Simulation summary

| compound | symmetry | case | theory | remark | result |
|---|---|---|---|---|---|
| Tm(OH)2Cl | #62 | at 300 K | r²SCAN+rVV10 | - | lattice thermal conductivity 5.6 W/mK; isotope-pure lattice thermal conductivity (LTC) 5.6 W/mK; lattice contribution to the thermal conductivity with 100 nm grains 4.0 W/mK; lattice thermal diffusivity (D_lat) 2.3 mm²/s; CV 2.43 MJ/(m³ K) |
| Ca4LuO(BO3)3 | Cm | electrons | HSE06+SOC | - | Seebeck coefficient (1e+18 cm⁻³ doping, 900 K) -570 uV/K; Seebeck coefficient (1e+19 cm⁻³ doping, 900 K) -373 uV/K; Seebeck coefficient (1e+20 cm⁻³ doping, 900 K) -187 uV/K; Seebeck coefficient (1e+21 cm⁻³ doping, 900 K) -55 uV/K |
| TiPd2CuAu | #11 | - | r2SCAN meta-GGA | - | Ti 3d electron count per atom (filled states) 2.8; mean energy of the filled titanium 3d states measured from the Fermi level -2.21 eV; Pd 4d electron count per atom (filled states) 9.3; mean energy of the filled palladium 4d states measured from the Fermi level -3.14 eV; Cu 3d electron count per atom (filled states) 9.7; mean energy of the filled copper 3d states measured from the Fermi level -2.61 eV |
| Ba3Zn2Ga | #15 | - | r2SCAN meta-GGA | - | average energy of a set of vacancies 1.02 eV |
| Bi2NiO6 | #58 | - | r²SCAN+U | - | vibrational free energy at 50 K 61 meV/atom; vibrational free energy at 100 K 59 meV/atom; vibrational free energy at 200 K 49 meV/atom; vibrational free energy at 298 K 32 meV/atom; vibrational free energy at 600 K -59 meV/atom; vibrational free energy at 1000 K -236 meV/atom |
| alpha-PbO | #129 | Li interstitial defect (Li_i), in the growth that favours it most | r²SCAN+rVV10 with HSE06 band edges | - | E_form (EF at midgap) 1.05 eV |
| Tl2CuAsO4 | #4 | - | r2SCAN meta-GGA | - | electron DOS mass mde 1.4 m₀; 300 K effective density of conduction-band states NC 4.1e+19 cm^-3; energy of the next conduction band above the lowest one 0.04 eV; mh* 3.7 m₀; valence band DOS mass 5.8 m₀; valence band effective density of states Nv at 300 K 3.5e+20 cm^-3 |
| NbMo3Co3 | P-6m2 | -1.5% uniaxial strain along [11-20] | EV93 | - | average DOS within approximately ±0.2 eV of the Fermi level 0.988 states/eV per atom |
| YNi6Pt6 | Immm | - | r2SCAN meta-GGA | - | ΔHf -0.35 eV atom⁻¹ |
| BiZrO4 | P-1 | - | r²SCAN+rVV10 | - | ΔHf -2.44 eV atom⁻¹ |
| In8Te12S3 | #15 | - | r²SCAN+rVV10 | - | average QTAIM charge of In 0.95 e; average QTAIM charge of Te -0.38 e; average QTAIM charge of S -0.99 e |
| BaSr2CoO5 | #140 | - | r²SCAN+U | - | calculated smallest direct gap 0.74 eV |
| C18H22CuN4O8S2 | #2 | - | r²SCAN+rVV10 | - | electron DOS mass mde 3.9 m₀; 300 K effective density of conduction-band states NC 1.9e+20 cm^-3; gap to the next-higher conduction band in the same spin channel 0.56 eV; ΔE from CBM to opposite-spin CBM 0.00 eV; mh* 8.1 m₀; valence band DOS mass 7.2 m₀ |
| RuS2 | #58 | at 600 K | r2SCAN meta-GGA | - | lattice thermal conductivity 16 W/mK; isotope-pure lattice thermal conductivity (LTC) 17 W/mK; lattice contribution to the thermal conductivity with 100 nm grains 12 W/mK; lattice thermal diffusivity (D_lat) 6.3 mm²/s; CV 2.57 MJ/(m³ K); mode-heat-capacity-weighted average anharmonic linewidth as a percentage of frequency 0.74 |
| SnS2 | #227 | Zn interstitial defect (Zn_i) | a hydrogen-like model (on r²SCAN's band mass) | a hydrogen-like estimate | min(ET − EV, EC − ET) for the deepest defect level 0.17 eV |
| tetragonal Fe2B | I4/mcm | dilute Zr solute on Fe's site | r2SCAN meta-GGA | - | enthalpy of solution at saturation 3.17 eV; ΔV 10.3 Å³ per solute atom; solute magnetic moment -0.2 μB |
| MgAg2Cu | #139 | +1.2% biaxial strain in the (110) plane | PET-OMAD-S (machine-learned potential) | - | lowest optical-branch frequency at the BZ center (negative for an imaginary mode) 86.45 cm^-1 |
| La2Ir4AlSi3 | P-4m2 | - | r2SCAN meta-GGA | - | K0 170 GPa |
| La3YV4O16 | #21 | at 300 K | r2SCAN meta-GGA | - | third-order anharmonic force in classically sampled thermal configurations as a percent of the harmonic force 14; percentage contribution of four-phonon processes to the scattering of heat-carrying phonons 10; off-diagonal contribution to lattice thermal conductivity in percent 10 |
| BaSrZn4 | Immm | - | r2SCAN meta-GGA | - | ⟨V_Bader⟩(Ba) 29.1 Å3; ⟨V_Bader⟩(Sr) 21.6 Å3; ⟨V_Bader⟩(Zn) 27.3 Å3 |
| Ca3Ge2As4 | #14 | Si at the As position (Si_As), site 4e at 0.49 0.2 0.77 | r²SCAN with HSE06 band edges | - | PL band width W(300 K) for electron capture by the 0 state 0.27 eV |
| SrSi2B2O8 | #62 | - | r2SCAN meta-GGA | - | one-dimensional rms displacement of Sr atoms at 0 K 0.040 Å; one-dimensional rms displacement of Si atoms at 0 K 0.039 Å; one-dimensional rms displacement of B atoms at 0 K 0.050 Å; one-dimensional rms displacement of O atoms at 0 K 0.055 Å |
| PtRhCu2 | Cmmm | - | optB88-vdW | - | ΔHf 0.02 eV atom⁻¹ |
| BaIr4Sn6 | I-42m | - | r2SCAN meta-GGA | metallic, and in good metals electrons carry most of the heat | K/μ 2.41; longitudinal sound velocity vL 4.18 km s⁻¹; transverse elastic wave velocity vt 2.16 km s⁻¹; average acoustic velocity 2.42 km s⁻¹; TD 256 K; minimum lattice thermal conductivity κ_min 0.60 W/mK |
| CaCo3(CO3)4 | #1 | - | r²SCAN+U and HSE06 | signs depend on the cell's orientation | piezoelectric charge constant (d31) -0.3 pC/N; piezoelectric charge constant (d32) 0.2 pC/N; piezoelectric charge constant (d33) -0.6 pC/N; piezoelectric charge constant (d34) 8.3 pC/N; piezoelectric charge constant (d35) -8.5 pC/N; piezoelectric charge constant (d36) -1.7 pC/N |
| NiPtO4 | I41md | - | r²SCAN+U | - | maximum ρλ over the transport axes 44.0 ×10⁻¹⁶ Ω m²; current spin polarisation P 0.0 % |
| MgRuO4 | #14 | at 600 K | r2SCAN meta-GGA | - | phonon frequency at 50% of cumulative κ_lat (grain size 100 nm) 105 cm^-1; phonon frequency at 90% of cumulative κ_lat (grain size 100 nm) 275 cm^-1 |
| Pb2TmSbO6 | #12 | - | r2SCAN meta-GGA | - | elastic modulus c11 262 GPa; elastic modulus c12 95.7 GPa; elastic modulus c13 119 GPa; elastic modulus c22 245 GPa; elastic modulus c23 104 GPa; elastic modulus c33 219 GPa |
| Ca4Ta2O9 | #14 | at 600 K | r2SCAN meta-GGA | - | median mean free path (MFP) of heat-conducting phonons 11 nm; median heat-carrier speed 3.1 km s⁻¹; median τph (heat carriers) 3.5 ps |
| CuPSe3 | #136 | - | r2SCAN meta-GGA | - | hole effective mass in the ab plane 1.1 m₀; mh* (∥ c) 6.2 m₀ |
| Co4InGe3 | #146 | - | r2SCAN meta-GGA | - | density 8.96 g/cc; formation energy with respect to competing phases 139 meV/atom; cohesion energy 4.06 eV atom⁻¹; electronic DOS g(EF) 0.22 per eV per atom |
| Ruddlesden-Popper Ba2SnO4 | - | O-site vacancy (V_O), site 4e at 0 0 0.16 | r²SCAN with HSE06 band edges | further charges may be stable | emission FWHM at 300 K for hole capture in charge state +1 0.58 eV |